rhombohedral gallium telluride in R3m, #160, at 600 K | r²SCAN+rVV10 | 50% quantile of the κ_L-weighted phonon frequency distribution for a 100 nm grain size 50 1/cm | 90% quantile of the κ_L-weighted phonon frequency distribution for a 100 nm grain size 80 1/cm
monoclinic NiTaO₄ in P2/c, #13, at 300 K | r²SCAN+U | 50% quantile of the κ_L-weighted phonon frequency distribution for a 100 nm grain size 87 1/cm | 90% quantile of the κ_L-weighted phonon frequency distribution for a 100 nm grain size 305 1/cm
hexagonal rubidium disulfide in P6̄2m, #189, at 300 K | r²SCAN+rVV10 | 50% quantile of the κ_L-weighted phonon frequency distribution for a 100 nm grain size 35 1/cm | 90% quantile of the κ_L-weighted phonon frequency distribution for a 100 nm grain size 70 1/cm
double perovskite La₂MgPtO₆, at 300 K | DFT (r2SCAN) | 50% quantile of the κ_L-weighted phonon frequency distribution for a 100 nm grain size 64 1/cm | 90% quantile of the κ_L-weighted phonon frequency distribution for a 100 nm grain size 169 1/cm
orthorhombic MgZnHfO₄ in Imma, #74, at 300 K | DFT (r2SCAN) | 50% quantile of the κ_L-weighted phonon frequency distribution for a 100 nm grain size 80 1/cm | 90% quantile of the κ_L-weighted phonon frequency distribution for a 100 nm grain size 233 1/cm
orthorhombic Ga₂Al₂Sb₂O₉ in Pbam, #55, at 600 K | DFT (r2SCAN) | 90% quantile of the κ_L-weighted phonon frequency distribution for a 100 nm grain size 485 1/cm
farringtonite Mg3(PO4)2 in P21/c, at 300 K | DFT (r2SCAN) | 50% quantile of the κ_L-weighted phonon frequency distribution for a 100 nm grain size 104 1/cm | 90% quantile of the κ_L-weighted phonon frequency distribution for a 100 nm grain size 220 1/cm
tetragonal Ra₂ScO₃F in I4mm, #107, at 600 K | DFT (r2SCAN) | 50% quantile of the κ_L-weighted phonon frequency distribution for a 100 nm grain size 54 1/cm | 90% quantile of the κ_L-weighted phonon frequency distribution for a 100 nm grain size 334 1/cm
LaAsO3 in P21/m, at 300 K | DFT (r2SCAN) | 50% quantile of the κ_L-weighted phonon frequency distribution for a 100 nm grain size 92 1/cm | 90% quantile of the κ_L-weighted phonon frequency distribution for a 100 nm grain size 456 1/cm
Ba2ScSbO6 in Fm-3m, at 600 K | DFT (r2SCAN) | 50% quantile of the κ_L-weighted phonon frequency distribution for a 100 nm grain size 90 1/cm | 90% quantile of the κ_L-weighted phonon frequency distribution for a 100 nm grain size 310 1/cm
rhombohedral LuBiO₂ in R3̄m, #166, at 300 K | DFT (r2SCAN) | 50% quantile of the κ_L-weighted phonon frequency distribution for a 100 nm grain size 78 1/cm | 90% quantile of the κ_L-weighted phonon frequency distribution for a 100 nm grain size 296 1/cm
hexagonal Cs₃Al₂F₉ in P6₃/mmc, #194, at 300 K | DFT (r2SCAN) | 50% quantile of the κ_L-weighted phonon frequency distribution for a 100 nm grain size 41 1/cm | 90% quantile of the κ_L-weighted phonon frequency distribution for a 100 nm grain size 335 1/cm
alpha-europium(II) metaborate, at 300 K | DFT (r2SCAN) | 50% quantile of the κ_L-weighted phonon frequency distribution for a 100 nm grain size 387 1/cm
triclinic IrP₃O₉ in P1̄, #2, at 600 K | DFT (r2SCAN) | 50% quantile of the κ_L-weighted phonon frequency distribution for a 100 nm grain size 64 1/cm | 90% quantile of the κ_L-weighted phonon frequency distribution for a 100 nm grain size 353 1/cm
rhombohedral FeRhF₆ in R3̄, #148, at 600 K | r²SCAN+U | 50% quantile of the κ_L-weighted phonon frequency distribution for a 100 nm grain size 83 1/cm | 90% quantile of the κ_L-weighted phonon frequency distribution for a 100 nm grain size 218 1/cm
olivine-type NaEuGeO₄, at 300 K | DFT (r2SCAN) | 50% quantile of the κ_L-weighted phonon frequency distribution for a 100 nm grain size 62 1/cm | 90% quantile of the κ_L-weighted phonon frequency distribution for a 100 nm grain size 148 1/cm
orthorhombic yttrium sulfide in Pnma, #62, at 600 K | DFT (r2SCAN) | 50% quantile of the κ_L-weighted phonon frequency distribution for a 100 nm grain size 77 1/cm | 90% quantile of the κ_L-weighted phonon frequency distribution for a 100 nm grain size 166 1/cm
triclinic RuP₃O₉ in P1̄, #2, at 600 K | DFT (r2SCAN) | 50% quantile of the κ_L-weighted phonon frequency distribution for a 100 nm grain size 74 1/cm | 90% quantile of the κ_L-weighted phonon frequency distribution for a 100 nm grain size 334 1/cm
trigonal LaInTeO₆ in P3̄1c, #163, at 600 K | DFT (r2SCAN) | 50% quantile of the κ_L-weighted phonon frequency distribution for a 100 nm grain size 62 1/cm | 90% quantile of the κ_L-weighted phonon frequency distribution for a 100 nm grain size 245 1/cm
trigonal Mg₂Ga₂S₅ in P3̄m1, #164, at 600 K | r²SCAN+rVV10 | 50% quantile of the κ_L-weighted phonon frequency distribution for a 100 nm grain size 92 1/cm | 90% quantile of the κ_L-weighted phonon frequency distribution for a 100 nm grain size 162 1/cm
monoclinic gold(I) fluoride in P2₁/m, #11, at 600 K | r²SCAN+rVV10 | 50% quantile of the κ_L-weighted phonon frequency distribution for a 100 nm grain size 66 1/cm | 90% quantile of the κ_L-weighted phonon frequency distribution for a 100 nm grain size 179 1/cm
cubic holmium hydride oxide in F4̄3m, #216, at 300 K | DFT (r2SCAN) | 50% quantile of the κ_L-weighted phonon frequency distribution for a 100 nm grain size 114 1/cm | 90% quantile of the κ_L-weighted phonon frequency distribution for a 100 nm grain size 180 1/cm
triclinic RbZnBP₂O₈ in P1̄, #2, at 300 K | DFT (r2SCAN) | 50% quantile of the κ_L-weighted phonon frequency distribution for a 100 nm grain size 51 1/cm | 90% quantile of the κ_L-weighted phonon frequency distribution for a 100 nm grain size 511 1/cm
green phase BaHo₂CuO₅, at 300 K | DFT (r2SCAN) | 50% quantile of the κ_L-weighted phonon frequency distribution for a 100 nm grain size 60 1/cm | 90% quantile of the κ_L-weighted phonon frequency distribution for a 100 nm grain size 184 1/cm